First-principles data

Within PBEsol, Sr₂InTaO₆ (space group C2/m) is found to have an average In-site bond length (6 nearest neighbors) of 2.149 Å.
Within r²SCAN+rVV10, Ac4ThP5 (space group I4/m) is found to have a distance between the nearest thorium and phosphorus atoms of 2.95 Å and a distance between the nearest actinium and phosphorus atoms of 3.09 Å.
Within GW (G₀W₀@HSE06), orthorhombic palladium disulfide is found to have a theoretical E_g^dir of 1.93 eV, a VBM quasiparticle weight Z of 0.76 and a quasiparticle weight at the conduction band minimum of 0.77.
Ag₆F₅ (space group C2/m) was studied in r2SCAN, where its stiffness coefficient c44 equals 12.3 GPa, its stiffness coefficient c55 equals 20.6 GPa, its stiffness coefficient c66 equals 12.1 GPa, its stiffness coefficient c15 equals 11.0 GPa, its stiffness coefficient c25 equals 4.7 GPa and its stiffness coefficient c35 equals 12.6 GPa.
BaRhPuO6 (space group P-31c) was studied in r²SCAN shifted to the HSE06 gap, where its ordinary refractive index at 589 nm equals 2.73 and its index of refraction for c-polarized light (589 nm) equals 2.31.
Within r2SCAN, Ca2CoPdN (space group P4/mmm) is found to have a formation energy of -0.66 eV atom⁻¹.
CrZrSe₄ (space group P2/m) was studied in r²SCAN+rVV10, where its E_exf equals 22.3 meV/Å^2, its layer exfoliation energy (ΔE_exf) equals 85 meV/atom, its monolayer DOS at E_F equals 0.40 per eV per atom, its single-layer work function Φ equals 6.13 eV and its M_tot (monolayer) equals 2.37 μB per formula unit.
Sr₃Ga₄O₉ (space group P1̄) (gap: HSE06, wavelength: 589, thickness: 500) was studied in an independent-particle absorption spectrum (r²SCAN, shifted to HSE06's gap), where its theoretical absorption onset relative to the band gap equals 0.17 eV, its RI at 589 nm equals 1.75 and its Δn at 589 nm equals 0.016.
Within PET-OMat-S (machine-learned potential), UBiTe (space group P4/nmm) ((001) in-plane biaxial strain of +1%) is found to have a V/N of 30.4 Å^3/atom.
dilithium metasilicate (space group Cmc2₁) (evaluated at temperature T = 600 K) was studied in r2SCAN, where its cubic anharmonicity of the forces at classical thermal amplitudes as a percentage of the harmonic term equals 22, its four-phonon share of heat-carrying phonon scattering in per cent equals 13 and its wave-like tunneling share of κ_L in percent equals 13.
Within HSE06, MgBi₂O₆ (space group P4₂/mnm) (under uniaxial strain of +2% in the [001] direction) is found to have a theoretical band gap E_g of 0.90 eV. In experiments on MgBi2O6 (P42/mnm), the band gap is 1.8 eV (approximate, n-type conducting).
Within phonons at Γ and the response to a field (r²SCAN+rVV10), AgZn₂InTe₄ (space group I4̄2m) is found to have an ε_static as supplied to AMSET of 11.2 and a ħω_po of 22 meV.